Q: What does WC give for a (010)-oriented Mg<sub>5</sub>CdS<sub>6</sub> surface [C2/m, monoclinic] (11.1 Å slab)?
A: The surface ionization potential is 4.7 eV.

Task: estimate the r2SCAN+U result for CuCo<sub>2</sub>(PO<sub>4</sub>)<sub>2</sub> [P-1, triclinic].
Answer: electron m* at 3° relative to [110] 6.4 m₀ and electron m* at 8° relative to [1−10] 11 m₀

Task: estimate the DFT (r2SCAN) result for the (110) surface of Tl2Ag2GeTe4 [Ibam].
Answer: surface energy σ 0.2 J m⁻²

Q: What does DFT (r2SCAN) give for the (100) surface of Ti3NbGaGe7 [C2]?
A: The work function Φ is 4.3 eV.

Q: What does DFT-PBEsol give for La<sub>3</sub>AuAl<sub>3</sub>Si<sub>2</sub> [P-62m, hexagonal]?
A: The elastic stiffness c33 is 156.1 GPa, the elastic stiffness c44 is 72.97 GPa, the ν<sub>H</sub> is 0.311, the polycrystalline P-wave velocity is 4.475 km/s, the aggregate shear-wave velocity V<sub>S</sub> is 2.345 km/s and the Debye temperature Θ<sub>D</sub> from the average sound velocity is 279.1 K.

Task: estimate the DFT (r2SCAN) result for Sr3WO6 [C2/m].
Answer: Pugh's ratio B/G 3.03, longitudinal wave velocity 5.22 km/s, shear wave velocity 2.50 km/s, average elastic wave velocity v<sub>m</sub> 2.81 km/s, T<sub>D</sub> 340 K and minimal lattice thermal conductivity (k<sub>min</sub>) 0.94 W/mK

Task: estimate the DFT (r2SCAN) result for Y<sub>6</sub>Sn<sub>2</sub>ON [Fm-3m, cubic].
Answer: N(E<sub>F</sub>) 0.65 per eV per atom

Q: What does DFT (r2SCAN) give for Ag<sub>2</sub>BiAlS<sub>4</sub> [Pmn2<sub>1</sub>, orthorhombic] (for T = 300 K)?
A: The κ<sub>L</sub> is 0.68 W/mK, the lattice contribution to thermal conductivity in the isotopically pure limit is 0.68 W/mK, the lattice thermal conductivity at a grain size of 100 nm is 0.56 W/mK, the phonon thermal diffusivity is 0.43 mm²/s, the volumetric heat capacity at constant volume is 1.59 MJ/(m³ K) and the anharmonic phonon line width in % of frequency (heat-capacity-weighted average) is 5.5.

Q: What does r2SCAN+U+rVV10 give for C<sub>12</sub>H<sub>20</sub>CoN<sub>2</sub>O<sub>12</sub> [P-1, triclinic]?
A: The total magnetic moment per atom is 0.0 Bohr magnetons per atom.

Task: estimate the DFT (r2SCAN) result for Dy<sub>2</sub>Al [Pnma, orthorhombic].
Answer: free-carrier plasma energy without interband screening 2.47 eV, smallest principal Drude plasma energy ħω_p 2.16 eV, lowest volume plasmon energy E<sub>p</sub> 13.08 eV, solar energy absorption of an opaque layer 44 %, light transmittance τ<sub>v</sub> of a 10 nm layer 25 % and energy width ΔE of the hyperbolic window 0.00 eV

Task: estimate the DFT (r2SCAN) result for the (001) surface of LiAlTiO4 [P4322] (remark: may be polar).
Answer: surface energy σ 1.5 J m⁻²

Task: estimate the rVV10 result for cubic Laves phase NbCr<sub>2</sub>.
Answer: enthalpy of formation 0.0 eV atom⁻¹
As measured, NbCr2 (Fd-3m) has a formation enthalpy of -5 kcal/mol (298 K).

Task: estimate the DFT (r2SCAN) result for MgTa2Pd9 [P4/mmm].
Answer: enthalpy of formation -0.5 eV atom⁻¹

Task: estimate the DFT (r2SCAN) result for Ba<sub>6</sub>NiAg<sub>2</sub> [P2<sub>1</sub>/c, monoclinic].
Answer: Ba 5d contribution to N(E<sub>F</sub>) in states per eV per Ba atom 0.81, Ni 3d contribution to N(E<sub>F</sub>) in states per eV per Ni atom 0.16 and Ag 4d contribution to N(E<sub>F</sub>) in states per eV per Ag atom 0.019

Q: What does DFT (r2SCAN) give for Y<sub>2</sub>Ni<sub>6</sub>AlTl<sub>3</sub> [C2/m, monoclinic]?
A: The near-Fermi-level density of states (DOS, window half-width ≈ 0.4 eV) is 0.822 states/eV per atom and the formation energy referenced to the Cmmm phases of YNi<sub>3</sub>Al<sub>2</sub> and YNi<sub>3</sub>Tl<sub>2</sub> is 5.190 meV/atom.

Q: What does DFT (r2SCAN) give for Ir2FeAl [Fm-3m]?
A: The average volume per atom is 14 Å³/atom.